{"compound": "β-C2O4Zn", "system": "Cl_{O}, site 4e at 0.2 0.2 0.82", "method": "r2SCAN with HSE06 band edges", "zero-phonon line energy E_ZPL for capture of a hole by the defect with charge 0 [eV]": 3.10, "d_FC (hole capture, initial charge state 0) [eV]": 1.19, "average vibrational quantum for hole capture by a center of charge 0 [meV]": 140, "classical energy barrier for hole capture by multiphonon emission at charge 0 [eV]": 0.77, "E_em (radiative h⁺ capture, initial charge 0) [eV]": 1.91}
{"compound": "F6MgRa2 (100) surface", "space_group": "I4/mmm", "system": "6.1 Å film", "method": "HSE12", "surface electron affinity (EA) [eV]": 1.51}